Calculated properties

Crystal, Symmetry, Functional, Remark, Result
LaFe2SbO6, #155, r2SCAN meta-GGA, not the ground state, total spin moment 9.50 μB per formula unit
calcium zinc oxide (CaZn3O4), #8, r2SCAN meta-GGA, -, magnetic moment per formula unit 0.00 μB